DFT results

Na2ZnMnO4 (space group P2/m) was studied in r2SCAN+U, where its average volume per atom equals 10.3 Å^3/atom. Fr3Y(AsO4)2 (space group P-3m1) was studied in r2SCAN shifted to the HSE06 gap, where its direct absorption edge (α = 1 μm⁻¹) equals 6.37 eV, its calculated onset–gap separation (E_onset − E_gap) equals 0.82 eV, its direct absorption edge (α = 10 μm⁻¹) equals 6.94 eV, its 589 nm absorption coefficient due to k-conserving transitions equals 0.00 per μm and its ideal solar conversion efficiency of a 0.5 micron thick PV cell without phonon-assisted absorption equals 0.0 %. Within DFT-HSE06, B on Be's site next to Li on Be's site in wurtzite BeO (space group P63mc) (remark: some electrons of B_Be–Li_Be(-4) may be the host's own; B_Be–Li_Be(-4) may not be converged) is found to have a metastable transition level (-3/-4) above Ev of 8.59 eV and a metastable transition level (-3/-4) below Ec of 0.99 eV. CuAu-ordered copper indium disulfide (space group #115) was studied in r2SCAN with spin–orbit coupling (remark: The undoped crystal's own electrons and holes change the coefficient by 10 μV/K or more up to 10¹⁹ per cm³ at 600 K and up to 10²⁰ at 900 K, and the second set's often at heavier doping and lower temperature too. Those values, of which some even have their sign reversed, hang on the gap, and on giving electrons and holes the same relaxation time. r2SCAN usually makes a gap too narrow. HSE06 gives these bands a gap of 1.12 eV), where its intrinsic Saa(300 K) equals -381 μV/K, its intrinsic Saa(600 K) equals -171 μV/K, its intrinsic Saa(900 K) equals -107 μV/K, its Sc (undoped, 300 K) equals -423 μV/K, its Sc (undoped, 600 K) equals -202 μV/K and its Sc (undoped, 900 K) equals -140 μV/K. TiTaN (space group #62) was studied in DFT-r2SCAN, where its DOS at EF equals 0.28 per eV per atom. DyCrO3 (space group Pnma) was studied in r2SCAN+U, where its max. spin moment in a sphere (excl. 4f moments) equals 2.37 μB, its splitting between spin-up and spin-down bands averaged over the top 1 eV of filled states equals 0.021 eV, its average spin splitting in the lowest 1 eV of unoccupied states equals 0.014 eV and its E(best non-AM order) − E(best AM order) equals 3.3 meV per magnetic atom. CsK2LiBr4 (space group Cmcm) was studied in r2SCAN+rVV10, where its average volume per atom equals 35.0 Å^3/atom. Within rSCAN, Ta2Al (space group I4/mmm) is found to have a mean density of states in a window of roughly ±0.2 eV centred on EF of 0.887 states/eV per atom and an avg. Fermi velocity vF of 3.237 10⁵ m/s.